Calculated properties

| Formula | Symmetry | Theory | Result |
|---|---|---|---|
| NaCrTiS₄ | Cm | r²SCAN | number of 3d electrons per chromium atom in filled states 4.7; band center ε_3d − E_VBM of occupied Cr states -2.16 eV; number of 3d electrons per titanium atom in filled states 2.6; number of 3p electrons per sulfur atom in filled states 4.7; band center ε_3p − E_VBM of occupied S states -2.84 eV |
| C14H14F3NO2 | P-1 | r2SCAN+rVV10 | number of 2p electrons per carbon atom in filled states 2.7; band center ε_2p − E_VBM of occupied C states -4.72 eV; number of 1s electrons per hydrogen atom in filled states 0.7; band center ε_1s − E_VBM of occupied H states -5.43 eV; number of 2p electrons per oxygen atom in filled states 4.7; band center ε_2p − E_VBM of occupied O states -3.74 eV |
| Nb₄NiGe | P4/mcc | r²SCAN | number of 4d electrons per niobium atom in filled states 4.2; mean energy of the filled niobium 4d states measured from the Fermi level -2.10 eV; number of 3d electrons per nickel atom in filled states 8.7; mean energy of the filled nickel 3d states measured from the Fermi level -2.84 eV; number of 4s electrons per germanium atom in filled states 1.2; mean energy of the filled germanium 4s states measured from the Fermi level -9.64 eV |
| AgZnAlF₆ | P3̄1c | r²SCAN | number of 4d electrons per silver atom in filled states 10; band center ε_4d − E_VBM of occupied Ag states -0.54 eV; number of 3d electrons per zinc atom in filled states 10; band center ε_3d − E_VBM of occupied Zn states -4.64 eV; number of 3p electrons per aluminum atom in filled states 0.5; band center ε_3p − E_VBM of occupied Al states -5.70 eV |
| Mg₃Rh₂AgIn₃ | P6̄2m | r²SCAN | number of 5p electrons per indium atom in filled states 2.6; mean energy of the filled indium 5p states measured from the Fermi level -3.16 eV |
| rhodium diphosphide (RhP₂) | Pnnm | r²SCAN | number of 4d electrons per rhodium atom in filled states 8.1; mean energy of the filled rhodium 4d states measured from the Fermi level -3.42 eV; number of 3p electrons per phosphorus atom in filled states 3.4; mean energy of the filled phosphorus 3p states measured from the Fermi level -4.02 eV |
| MgNbRhIr | F-43m | r²SCAN | number of 4d electrons per niobium atom in filled states 4.2; mean energy of the filled niobium 4d states measured from the Fermi level -3.70 eV; number of 4d electrons per rhodium atom in filled states 8.4; mean energy of the filled rhodium 4d states measured from the Fermi level -3.27 eV; number of 5d electrons per iridium atom in filled states 8.1; mean energy of the filled iridium 5d states measured from the Fermi level -3.63 eV |
| Yb2RuB6 | Pbam | r²SCAN | number of 5d electrons per ytterbium atom in filled states 2.0; mean energy of the filled ytterbium 5d states measured from the Fermi level -4.50 eV; number of 4f electrons per ytterbium atom in filled states 13.4; mean energy of the filled ytterbium 4f states measured from the Fermi level -1.24 eV; number of 4d electrons per ruthenium atom in filled states 7.0; mean energy of the filled ruthenium 4d states measured from the Fermi level -2.98 eV |
| La₈CoNi₂Rh | P2/m | r²SCAN | number of 5d electrons per lanthanum atom in filled states 2.2; mean energy of the filled lanthanum 5d states measured from the Fermi level -1.61 eV; number of 4f electrons per lanthanum atom in filled states 0.2; mean energy of the filled lanthanum 4f states measured from the Fermi level -1.70 eV; number of 3d electrons per cobalt atom in filled states 7.9; mean energy of the filled cobalt 3d states measured from the Fermi level -1.79 eV |
| KEu(NH₂)₃ | P2₁/c | r²SCAN | number of 2p electrons per nitrogen atom in filled states 4.3; mean energy of the filled nitrogen 2p states measured from the Fermi level -5.83 eV; number of 1s electrons per hydrogen atom in filled states 0.4; mean energy of the filled hydrogen 1s states measured from the Fermi level -8.69 eV |
| Sr2NiPd3Sb4 | P-4m2 | r²SCAN | number of 3d electrons per nickel atom in filled states 9.0; mean energy of the filled nickel 3d states measured from the Fermi level -1.47 eV; number of 4d electrons per palladium atom in filled states 9.4; mean energy of the filled palladium 4d states measured from the Fermi level -3.41 eV; number of 5s electrons per antimony atom in filled states 1.7; mean energy of the filled antimony 5s states measured from the Fermi level -9.68 eV |
| Cs₃Ag₂PuCl₉ | P3̄m1 | r2SCAN+U | number of 5p electrons per cesium atom in filled states 6.0; mean energy of the filled cesium 5p states measured from the Fermi level -7.51 eV; number of 4d electrons per silver atom in filled states 9.8; mean energy of the filled silver 4d states measured from the Fermi level -2.52 eV; number of 6d electrons per plutonium atom in filled states 2.1; number of 5f electrons per plutonium atom in filled states 5.0 |
| MgTaCo₂ | P4/mmm | r²SCAN | number of 5d electrons per tantalum atom in filled states 4.2; mean energy of the filled tantalum 5d states measured from the Fermi level -2.98 eV; number of 3d electrons per cobalt atom in filled states 7.9; mean energy of the filled cobalt 3d states measured from the Fermi level -2.19 eV |
| CaScAlSiO₆ | C2 | r²SCAN | number of 3d electrons per scandium atom in filled states 1.2; band center ε_3d − E_VBM of occupied Sc states -2.55 eV; number of 3p electrons per aluminum atom in filled states 0.7; band center ε_3p − E_VBM of occupied Al states -3.26 eV; number of 3p electrons per silicon atom in filled states 0.9; band center ε_3p − E_VBM of occupied Si states -4.30 eV |
| Li₃Ag₃ZnF₈ | R3̄m | r²SCAN | number of 4d electrons per silver atom in filled states 9.9; band center ε_4d − E_VBM of occupied Ag states -1.03 eV; number of 3d electrons per zinc atom in filled states 10; band center ε_3d − E_VBM of occupied Zn states -3.61 eV; number of 2p electrons per fluorine atom in filled states 5.8; band center ε_2p − E_VBM of occupied F states -3.18 eV |
| gallium orthophosphate (GaPO₄) | P2₁ | r²SCAN | number of 4s electrons per gallium atom in filled states 0.5; band center ε_4s − E_VBM of occupied Ga states -7.32 eV; number of 4p electrons per gallium atom in filled states 0.8; band center ε_4p − E_VBM of occupied Ga states -4.39 eV; number of 3p electrons per phosphorus atom in filled states 1.0; band center ε_3p − E_VBM of occupied P states -4.74 eV |
| La₂IrPt₄Ga₃ | P4̄m2 | r²SCAN | number of 5d electrons per platinum atom in filled states 8.9; mean energy of the filled platinum 5d states measured from the Fermi level -3.79 eV; number of 4s electrons per gallium atom in filled states 1.2; mean energy of the filled gallium 4s states measured from the Fermi level -7.08 eV; number of 4p electrons per gallium atom in filled states 2.1; mean energy of the filled gallium 4p states measured from the Fermi level -3.53 eV |
| VRh3 | P63/mmc | r²SCAN | number of 3d electrons per vanadium atom in filled states 3.8; mean energy of the filled vanadium 3d states measured from the Fermi level -2.23 eV; number of 4d electrons per rhodium atom in filled states 8.2; mean energy of the filled rhodium 4d states measured from the Fermi level -3.25 eV |
| K₂EuF₅ | Pnma | r²SCAN | number of 3p electrons per potassium atom in filled states 6.0; band center ε_3p − E_VBM of occupied K states -10.67 eV; number of 5d electrons per europium atom in filled states 1.0; band center ε_5d − E_VBM of occupied Eu states -3.19 eV; number of 4f electrons per europium atom in filled states 6.1; band center ε_4f − E_VBM of occupied Eu states -0.57 eV |
| CaWO₄·2H₂O | C2/c | r2SCAN+rVV10 | number of 5d electrons per tungsten atom in filled states 3.2; band center ε_5d − E_VBM of occupied W states -3.11 eV; number of 2p electrons per oxygen atom in filled states 4.9; band center ε_2p − E_VBM of occupied O states -1.78 eV; number of 1s electrons per hydrogen atom in filled states 0.3; band center ε_1s − E_VBM of occupied H states -5.84 eV |
| Ac₂CdOsO₈ | P1̄ | r²SCAN | number of 4d electrons per cadmium atom in filled states 9.8; band center ε_4d − E_VBM of occupied Cd states -6.95 eV; number of 6d electrons per actinium atom in filled states 1.1; band center ε_6d − E_VBM of occupied Ac states -2.58 eV; number of 5f electrons per actinium atom in filled states 0.4; band center ε_5f − E_VBM of occupied Ac states -2.01 eV |
| Y₂Ag₃Zn | Fmmm | r²SCAN | number of 4d electrons per yttrium atom in filled states 2.2; mean energy of the filled yttrium 4d states measured from the Fermi level -2.03 eV; number of 4d electrons per silver atom in filled states 9.8; mean energy of the filled silver 4d states measured from the Fermi level -5.16 eV; number of 3d electrons per zinc atom in filled states 10; mean energy of the filled zinc 3d states measured from the Fermi level -7.39 eV |
| Tl₄TeSe₄ | C2/m | r2SCAN+rVV10 | number of 4p electrons per selenium atom in filled states 4.5; mean energy of the filled selenium 4p states measured from the Fermi level -2.57 eV |
| TaNb₁₄Ga | P4/mmm | r²SCAN | number of 4p electrons per gallium atom in filled states 2.4; mean energy of the filled gallium 4p states measured from the Fermi level -2.66 eV |